DFT results

r2SCAN run on Na2PtH4 (space group I4/mmm) finished: constant-volume heat capacity at 50 K = 31.5 J/(mol K), constant-volume heat capacity at 100 K = 58.1 J/(mol K), constant-volume heat capacity at 200 K = 84.0 J/(mol K), constant-volume heat capacity at 298 K = 100.8 J/(mol K), constant-volume heat capacity at 600 K = 133.0 J/(mol K), constant-volume heat capacity at 1000 K = 153.3 J/(mol K)
r2SCAN run on PtIn2 finished: reaction volume change ΔV/V0 (elements → compound) = -3.24 %, formation enthalpy ΔHf = -175.98 kJ/mol, ΔE vs. competing phases = -14.52 kJ/mol, modulus of elasticity in tension = 85.100 GPa, inverse volume compressibility = 107.8 GPa, shear modulus = 31.1 GPa
r2SCAN run on BaZnO2 (space group Cmcm) finished: S_vib(50 K) = 10.4 J/(mol K), S_vib(100 K) = 34.4 J/(mol K), S_vib(200 K) = 77.6 J/(mol K), S_vib(298 K) = 110.4 J/(mol K), S_vib(600 K) = 174.8 J/(mol K), S_vib(1000 K) = 224.4 J/(mol K)
r2SCAN run on Ce5ThS6 (space group C2/m) finished: ΔE_hull = 6 meV atom⁻¹, cohesive energy = 5.92 eV atom⁻¹, density of states at the Fermi level = 0.80 per eV per atom, band value of the electronic specific heat coefficient = 22.7 mJ/(mol K²), ρ = 6.45 g/cm³, heat of formation with spin-orbit effects included = -2.286 eV atom⁻¹
r2SCAN+U run on Cs2CoO3 (space group Cmce) finished: constant-volume heat capacity at 50 K = 51.0 J/(mol K), constant-volume heat capacity at 100 K = 83.4 J/(mol K), constant-volume heat capacity at 200 K = 113.4 J/(mol K), constant-volume heat capacity at 298 K = 127.8 J/(mol K), constant-volume heat capacity at 600 K = 142.8 J/(mol K), constant-volume heat capacity at 1000 K = 147.0 J/(mol K)
r2SCAN run on HfFeRuGe (space group F-43m) finished: S_vib(50 K) = 6.8 J/(mol K), S_vib(100 K) = 32.0 J/(mol K), S_vib(200 K) = 82.0 J/(mol K), S_vib(298 K) = 118.0 J/(mol K), S_vib(600 K) = 184.8 J/(mol K), S_vib(1000 K) = 235.2 J/(mol K)
r2SCAN run on Nb3Ru (space group Pm-3n) finished: average linear thermal expansion coefficient at room temperature = 5.608 10⁻⁶/K, Grüneisen coefficient at a temperature of 300 K = 1.578, heat capacity Cp at room temperature = 96.68 J/(mol K), entropy at 298.15 K = 127.00 J/(mol K)
PBEsol+DMFT run on Dy2CuO4 (space group I4/mmm) finished: γ = 3.738 mJ/(mol K²)
r2SCAN run on Ce8TaS17 (space group C2/m) finished: ΔE_hull = 6 meV atom⁻¹, cohesive energy = 5.50 eV atom⁻¹, density of states at the Fermi level = 0.91 per eV per atom, band value of the electronic specific heat coefficient = 55.9 mJ/(mol K²), ρ = 5.06 g/cm³, heat of formation with spin-orbit effects included = -2.043 eV atom⁻¹
r2SCAN run on Hf4Mn3Cu (space group Pmmm) finished: ΔE_hull = 134 meV atom⁻¹, cohesive energy = 4.91 eV atom⁻¹, density of states at the Fermi level = 1.05 per eV per atom, band value of the electronic specific heat coefficient = 19.84 mJ/(mol K²), ρ = 11.33 g/cm³, heat of formation with spin-orbit effects included = -0.042 eV atom⁻¹
r2SCAN run on UIr (space group Cmcm) finished: ΔE_hull = 0.0 meV atom⁻¹, cohesive energy = 6.97 eV atom⁻¹, density of states at the Fermi level = 1.46 per eV per atom, band value of the electronic specific heat coefficient = 6.90 mJ/(mol K²), ρ = 16.85 g/cm³, heat of formation with spin-orbit effects included = -0.724 eV atom⁻¹; vs measured: UIr (P21): Sommerfeld coefficient = 48.4 mJ/(mol K²)
PBEsol+DMFT run on Y3RuAl3Sn2 (space group P-62m) finished: γ = 10.125 mJ/(mol K²)
r2SCAN run on barium bromapatite (Ba5(PO4)3Br) finished: S_vib(50 K) = 63 J/(mol K), S_vib(100 K) = 187 J/(mol K), S_vib(200 K) = 380 J/(mol K), S_vib(298 K) = 523 J/(mol K), S_vib(600 K) = 825 J/(mol K), S_vib(1000 K) = 1073 J/(mol K)
PBEsol+DMFT run on VPt7 (space group Fm-3m), pressure: 4 GPa finished: γ = 45.680 mJ/(mol K²)
r2SCAN+rVV10 run on Ag2In2Te3S (space group C2) finished: constant-volume heat capacity at 50 K = 99.2 J/(mol K), constant-volume heat capacity at 100 K = 152.8 J/(mol K), constant-volume heat capacity at 200 K = 184.0 J/(mol K), constant-volume heat capacity at 298 K = 192.0 J/(mol K), constant-volume heat capacity at 600 K = 197.6 J/(mol K), constant-volume heat capacity at 1000 K = 199.2 J/(mol K)
PBEsol+DMFT run on NbFe3 (space group Pm-3m) finished: γ = 36.708 mJ/(mol K²)